Computed values

r²SCAN + SOC gives Tl3SbS3 (R3m) (remark: The undoped crystal's own electrons and holes change the coefficient by 10 μV/K or more up to 10¹⁸ per cm³ at 900 K, and the second set's often at heavier doping and lower temperature too. Those values hang on the gap, and on giving electrons and holes the same relaxation time. r2SCAN usually makes a gap too narrow. HSE06 gives these bands a gap of 1.58 eV) a S_undoped(900 K) with DOS scattering of -602 μV K⁻¹. r2SCAN gives Ba3Al10TiO20 (C2/m) a G of 71.2 GPa, an E-modulus of 181 GPa, a Poisson's ratio of 0.27, a D_calc of 4.14 g/cm^3, an incompressibility K of 133 GPa and a universal anisotropy index (5G_V/GR + KV/KR − 6) of 0.22. LDA gives the (101) surface of Y5Ru4Ni (P4/mmm) (6.6 Å film) a work function φ of 3.1 eV. PBEsol+SOC gives 2H-VS2 (P63/mmc) an electronic density of states near the Fermi level (within about 0.2 eV) of 0.536 states/eV per atom, a largest local spin magnetic moment μ_spin of 0.723 μ_B and a largest absolute orbital contribution to an atom's magnetic moment of 0.005 μ_B.